Simulation summary

[r2SCAN] (001) Ga2CuLi4SbS8 surface in P-42m (remark: may be polar): surface energy per unit area = 1.23 J/m²
[r2SCAN] LaHfAuAs3 in P21/m: DOS(EF) (with SOC) = 0.33 per eV per atom
[r2SCAN] Zr2MnPd in P4/mmm: zirconium site moment = -0.53 Bohr magnetons, manganese site moment = 3.56 Bohr magnetons, palladium site moment = -0.08 Bohr magnetons
[r2SCAN] (01-11) GaSrGeH surface in P3m1, H-terminated, with Ge beneath, from the bulk band edges: surface electron affinity (EA) = 3.24 eV
[r2SCAN] In2CoLa6 in C2/m: N_5d(EF) of La in states/(eV·La atom) = 0.91, N_4f(EF) of La in states/(eV·La atom) = 0.10, N_3d(EF) of Co in states/(eV·Co atom) = 0.25, N_5s(EF) of In in states/(eV·In atom) = 0.008, N_5p(EF) of In in states/(eV·In atom) = 0.64
[HSE06] beta-Si3N4 in P63/m, hafnium substitutional on silicon adjacent to an aluminum substitutional on silicon (HfSi–AlSi) (remark: some electrons of Al_Si–Hf_Si(-2) may be the host's own): binding energy of the complex for (Al_Si–Hf_Si)[2−] formed from Al_Si[−] + Hf_Si[−] (positive means attraction) = -0.53 eV
[r2SCAN] Ge2ON2 in Cc: n(Ge 4s) per atom summed over filled states = 0.8, occupied Ge 4s band center relative to the valence band maximum = -9.37 eV, n(Ge 4p) per atom summed over filled states = 1.1, occupied Ge 4p band center relative to the valence band maximum = -4.28 eV, n(O 2p) per atom summed over filled states = 5.0, occupied O 2p band center relative to the valence band maximum = -2.76 eV
[r²SCAN with HSE06 band edges] TiSn2O4 in P42/mbc, V on Ti's site, in the growth that favours it most: defect formation energy of the +1 charge state for EF at the valence band edge = -0.12 eV, defect formation energy of the 0 charge state for EF at the valence band edge = 0.18 eV, defect formation energy of the -1 charge state for EF at the valence band edge = 1.08 eV
[r2SCAN] BaNiGe3 in I4mm, on the lattice of BaPtGe3: calculated band gap Eg = 0.00 eV
[r²SCAN+rVV10] P6422 TaSi2(10-10) on P4/nmm BiOCl(001): shortest film–substrate distance = 2.47 Å
[PET-OMat-S (machine-learned potential)] InK2RbCl4 in P2/m: lowest ω_opt(Γ) (< 0 if imaginary) = 25.58 cm⁻¹
[r2SCAN] SiAs in P63/mmc: formation enthalpy = -0.11 eV/atom
[r²SCAN+rVV10] TmPbRbCl6 in P312: volume per atom = 33.3 A^3/atom
[PBEsol] NbY2KO6 in C2/m: volume per atom = 13.7 A^3/atom
[revTPSS] Al4Mn3 in I4/mmm: volume per atom = 12.5 A^3/atom
[r2SCAN] In3Tm2 in Fdd2: mass per unit volume = 9.03 g/cm³, formation energy ΔEcp relative to the most competing phases = 16 meV per atom, D(EF) = 0.59 per eV per atom